First-principles data

AgHgOI in P21/c
functional: r²SCAN+rVV10
magnetic moment: 0.00 μB per formula unit

monoclinic Cu3HfO11Ta3 in #9
functional: r²SCAN+U
magnetic moment: 0.00 μB/formula unit

orthorhombic CoNi in #51
functional: HSE12
net magnetic moment: 2.68 μB per formula unit

tetragonal CaHMnP in #129
functional: r2SCAN meta-GGA
total magnetic moment: 0.00 μB/formula unit

tetragonal C2ClCsN2Ni in #139
functional: r2SCAN meta-GGA
total magnetic moment: 0.00 μB per formula unit

tetragonal BiIO2Pb in #107
functional: rev-vdW-DF2
magnetic moment: 0.00 μB per formula unit

tetragonal AlGa2Y5 in #140
functional: r2SCAN meta-GGA
total magnetic moment per formula unit: 0.86 μ_B

triclinic CuNi36O40Zn3 in #2
functional: r²SCANh
remark: the magnetic order is undecided
magnetic moment: 7.00 μB/formula unit

monoclinic Li10MnO6 in #7
functional: r²SCAN+U
magnetic moment per formula unit: 0.00 μB

Ca7SnNb8F48 in Cm
functional: r²SCANh
remark: the magnetic order is undecided
magnetic moment: 8.00 μB per formula unit

monoclinic AsK3Ni2O6 in #12
functional: r²SCAN+U
net moment per formula unit: 0.00 μB

triclinic Al7Li3Sb4Te8Zn2 in #1
functional: r²SCAN+rVV10
total spin moment: 0.00 μB per formula unit

hexagonal Mo3Te3Tl in #176
functional: r²SCAN+rVV10
total magnetic moment per formula unit: 0.00 μB

natroxalate (C2Na2O4)
functional: r²SCAN+rVV10
magnetic moment per formula unit: 0.00 μB

monoclinic FeGaMn2N in #12
functional: r2SCAN meta-GGA
net magnetic moment: 0.00 μB per formula unit

rhombohedral Cl3Mn in #148
functional: r²SCAN+U
magnetic moment: 4.0 μB per formula unit

UPdSb2 in P4/nmm
functional: DFT (PBEsol)
remark: not the ground state
total magnetic moment: 1.68 μB/formula unit

tetragonal Co3CrTi4 in #123
functional: r2SCAN meta-GGA
magnetic moment: 1.02 μB per formula unit

tetragonal As4BeCdSn2 in #121
functional: r²SCAN+rVV10
total magnetic moment: 0.00 μB per formula unit

Nb2CoGa3 in P63/mmc
functional: r2SCAN meta-GGA
magnetic moment: 0.00 μB/formula unit

Cs2NaTiCl6 in Fm-3m
functional: vdW-DF2
total spin moment: 1.0 μB per formula unit

Pt4Bi3Sb5 in P-1
functional: r2SCAN meta-GGA
total magnetic moment: 0.00 μB/formula unit

orthorhombic BrCl3MnTl2 in #71
functional: r²SCAN+U+rVV10
magnetic moment per formula unit: 0.00 μB

monoclinic Cr2F6V in #5
functional: r²SCAN+U
total magnetic moment: 5.00 μB per formula unit